{"formula": "Zn2GeVP4", "sg": "I-4", "xc": "DFT (PBEsol)", "volume of the conventional unit cell [Å³]": 314.8, "number of atoms in the cell": 16}
{"formula": "PtAg5", "sg": "P4/mmm", "xc": "EAM (force field)", "cell volume [Å³]": 98.62, "number of formula units Z": 1}
{"formula": "lithium gallate", "sg": "R-3m", "xc": "HSE06 hybrid DFT", "unit cell volume (hexagonal axes, 12 atoms) [Å³]": 129.1}
{"formula": "La4Zr3ScBi2Sb2", "sg": "C2", "xc": "PET-OMat-S (machine-learned potential)", "unit-cell volume [Å³]": 696.4, "number of atoms in the cell": 24, "volume per atom [Å³]": 29.02}
{"formula": "Sc3ZrSn2", "sg": "P-4m2", "xc": "MS0", "unit cell volume [Å³]": 142.0, "number of formula units Z": 1}
{"formula": "K2Hg3F8", "sg": "C2/m", "xc": "r2SCAN meta-GGA", "cell volume V [Å³]": 501.8, "number of formula units Z": 2, "volume per atom [Å³]": 19.30}
{"formula": "TaMoS3Se", "sg": "P3m1", "xc": "PBE+D3(BJ)", "unit cell volume [Å³]": 112.0, "number of atoms in the cell": 6}
{"formula": "Pb3Ga4O12", "sg": "P-1", "xc": "r2SCAN+rVV10", "unit cell volume [Å³]": 433.2, "number of formula units Z": 2}
{"formula": "Fe4Co", "sg": "I4/mmm", "xc": "r2SCAN+rVV10", "unit cell volume (Z = 2) [Å³]": 114.0}
{"formula": "LaRu2Ge2", "sg": "I4/mmm", "xc": "r2SCAN meta-GGA", "unit-cell volume [Å³]": 188.2, "number of formula units Z": 2}
{"formula": "LiIn", "sg": "Pm-3m", "xc": "DFT-LDA", "volume of the conventional unit cell (Z = 1) [Å³]": 35.16}
{"formula": "Hf2NbZr3Zn6", "sg": "Cmm2", "xc": "SevenNet-0 (machine-learned potential)", "unit cell volume (Z = 2) [Å³]": 442.9}